First-principles data

Crystal; Symmetry; Functional; Volume of the unit cell [Å³]; Number of atoms in the cell
Y2ZnO2; I4/mmm; r2SCAN; 180.7; 10